DFT results

At the DFT-PBEsol level, In4Ga3AlAs8 (P-4m2, No. 115) (uniaxially strained by -3% along [110]) shows an atomic volume of 25.2 Å3/atom.

At the r²SCAN with HSE06 band edges level, YSe/β-Ga2O3(001) (remark: this method failed its lab check) shows an electron Schottky barrier of 0.45 eV and a hole Schottky barrier of 3.74 eV.

At the DFT (r2SCAN) level, C14 ErMg2 shows a hyperbolic window width of 0.00 eV and a mean interband ε″ (800–2500 nm) of 42.

At the DFT (r2SCAN) level, tantalum digermanide (I4/mmm, No. 139) shows an average Bader charge of Ta of 1.01 e and an average Bader charge of Ge of -0.50 e.

According to r²SCAN+rVV10, ordered CdSe0.5S0.5 (P3m1, No. 156) has a bulk modulus K of 58 GPa.

According to DFT (r2SCAN), MgNiPt4Ga2 (P4/mmm, No. 123) has a ρ × λ (worst axis) of 36.5 ×10⁻¹⁶ Ω m².

At the HSE12s level, Pd4Ag2ZnHg (Pmmm, No. 47) (3/3 SL) shows an atomic volume of 16.2 Å3/atom.

According to r²SCAN+rVV10, the (11-2) face of Y6Si2TeSe3 (C2/m, No. 12) (terminated by Y6Si2TeSe3 over Y6Si2TeSe3) has a surface relaxation Δz of the outer Se atoms (relative to the slab center, outward positive) of 0.06 Å, a surface relaxation Δz of the outer Si atoms (relative to the slab center, outward positive) of 0.08 Å and a surface relaxation Δz of the outer Te atoms (relative to the slab center, outward positive) of 0.33 Å.

At the DFT (r2SCAN) level, SrCoAs2 (Cmcm, No. 63) shows a net spin moment of 0.00 μB per atom.

According to r²SCAN+U, Li4Ti3V5O16 (P1, No. 1) has an atomic volume of 10.1 Å3/atom.

According to DFT (r2SCAN), Mg2C3 (Pnnm) has a conduction-band effective mass of 0.56 mₑ.

According to DFT (r2SCAN), Sr2Ca2Mg (I4/mmm, No. 139) has a L* (CIELAB colour) of 80, an a* (CIELAB colour) of 5, a yellowness (b*) of 10 and a colour coordinate C* (CIELAB) of 11.